| crystal | space group | functional | result |
|---|---|---|---|
| PuO3 | Pm-3m | r2SCAN+U | conventional cell volume 68.48 Å³; number of atoms in the cell 4 |
| Al2Ga2P2AsSb | Pmm2, No. 25 | LDA | conventional cell volume 178.6 Å³; number of atoms in the cell 8 |
| Sc3Te2Se2 | C2/m, No. 12 | r2SCAN+rVV10 | conventional cell volume 350.6 Å³; number of atoms in the cell 14 |
| Mg5ZnGe3O12 | P1, No. 1 | SevenNet-l3i5 (machine-learned potential) | conventional cell volume (42 atoms) 580.5 Å³; volume per atom 13.82 Å³ |
| InBSBr4 | F-43m, No. 216 | PET-MAD-S 1.6 (machine-learned potential) | conventional cell volume 874.9 Å³; number of formula units Z 4 |
| PtAg3Cu4 | Pmm2, No. 25 | EAM (force field) | conventional cell volume 114.7 Å³; number of atoms in the cell 8; volume per atom 14.34 Å³ |
| MnVTe3 | P21/m, No. 11 | r2SCAN+rVV10 | conventional cell volume 252.7 Å³; number of formula units Z 2 |
| Sr3Ga2P4 | C2/c, No. 15 | r2SCAN | conventional cell volume 898.6 Å³; number of formula units Z 4 |
| Fr2Ga2Bi2O | C2/m | HSE06 | conventional cell volume (14 atoms) 473.7 Å³ |
| Ti2CoSi2 | C2/m, No. 12 | r2SCAN | conventional cell volume 275.6 Å³; number of formula units Z 4 |
| Cr2Ti2O7 | Pc, No. 7 | r2SCAN+U | conventional cell volume 451.0 Å³; number of atoms in the cell 44; volume per atom 10.25 Å³ |
| VMo5Si2 | P-4m2, No. 115 | TM | conventional cell volume (8 atoms) 113.9 Å³ |
| C8H14O4 | P1, No. 1 | PET-OMAD-S+D3(BJ) (machine-learned potential) | conventional cell volume 203.3 Å³; number of formula units Z 1 |
| AuSbTe3 | R-3m | r2SCAN+rVV10 | conventional cell volume (hexagonal axes) 1717 Å³; number of formula units Z 12 |
| Ta2NbMoCo2 | Fmm2, No. 42 | MACE-MPA-0 (machine-learned potential) | conventional cell volume 364.4 Å³; number of formula units Z 4 |
| CuP2 (copper diphosphide) | P21/c, No. 14 | r2SCAN | conventional cell volume (Z = 4) 191.4 Å³; volume per atom 15.95 Å³ |
| RaGdCl5 | C2/c, No. 15 | r2SCAN+rVV10 | conventional cell volume 741.4 Å³; number of formula units Z 4 |
| Zr8CuAgGa2 | P422 | SG4 | conventional cell volume (12 atoms) 235.8 Å³ |
| Y2OsBI | P-6m2, No. 187 | PBE | conventional cell volume (5 atoms) 112.4 Å³ |
| KTa2Mo2Si8N16 | Amm2, No. 38 | r2SCAN | conventional cell volume 714.6 Å³; number of atoms in the cell 58 |
| BeSi2CN2 | I-4m2 | HSE06 | conventional cell volume 106.8 Å³; number of atoms in the cell 12; volume per atom 8.900 Å³ |
| AgAuIn4 | I422, No. 97 | HSE06 | conventional cell volume (12 atoms) 269.5 Å³ |
| Ti4InGaC2 | P-6m2, No. 187 | r2SCAN | conventional cell volume 114.5 Å³; number of atoms in the cell 8; volume per atom 14.31 Å³ |
| Mg2InSn | Cmmm, No. 65 | PBEsol | conventional cell volume (Z = 2) 184.9 Å³ |
| half-Heusler HfRhSb | - | PBEsol | conventional cell volume (Z = 4) 241.6 Å³ |
| In2SSe2 | Imm2, No. 44 | PBEsol+D4 | conventional cell volume 265.4 Å³; number of atoms in the cell 10 |
| LaPdBiSb | P4/nmm, No. 129 | PW91 | conventional cell volume 216.6 Å³; number of atoms in the cell 8; volume per atom 27.08 Å³ |
| Cs3TaO4 | I-42m, No. 121 | PBEsol | conventional cell volume 430.6 Å³; number of atoms in the cell 16; volume per atom 26.91 Å³ |
| AuCuIn4 | I422, No. 97 | PBEsol | conventional cell volume (12 atoms) 245.1 Å³; volume per atom 20.43 Å³ |
| spinel tritin tetranitride | Fd-3m, No. 227 | r2SCAN | conventional cell volume (Z = 8) 738.1 Å³; volume per atom 13.18 Å³ |
| TaRu2Si | P4/mmm, No. 123 | SCAN+rVV10 | conventional cell volume (4 atoms) 54.80 Å³ |
| NiSO4·H2O | C2/c, No. 15 | r2SCAN+rVV10 | conventional cell volume (36 atoms) 334.4 Å³ |